tetragonal Al<sub>2</sub>TlMn (I4/mmm)
functional: DFT-PBEsol
remark: not the ground state
lowest Γ-point phonon frequency excluding acoustic modes (imaginary reported as negative): 70.80 cm⁻¹

monoclinic Lu<sub>6</sub>Ge<sub>4</sub>O<sub>17</sub> (P2/c), Ge-site Sb, Wyckoff position 4g (0.28, 0.08, 0.23)
functional: r²SCAN with HSE06 band edges
remark: further charges may be stable
luminescence band width at 300 K for capture of a hole by the defect with charge -1: 0.79 eV